1. triclinic BaGa2SiSe6 in P1: r²SCAN M_tot 0.00 μB per formula unit
2. cubic Ba2HfZrO6 in Fm-3m: PBE M_tot 0.00 μB per formula unit
3. trigonal InNbCl6 in P312: r²SCAN+rVV10 M_tot 0.00 μB per formula unit
4. orthorhombic BaSiI in Pmm2: r²SCAN M_tot 0.00 μB per formula unit
5. monoclinic Y11ScCo35GaB24 in Cm: r²SCAN (remark: the magnetic order is undecided) M_tot 3.27 μB per formula unit
6. CaGa2Te4 in Cccm: r²SCAN+rVV10 M_tot 0.00 μB per formula unit
7. rhombohedral Sr2Pt6Zn3 in R-3c: r²SCAN M_tot 0.00 μB per formula unit
8. monoclinic K4WO4Te in Cm: r²SCAN+rVV10 M_tot 0.00 μB per formula unit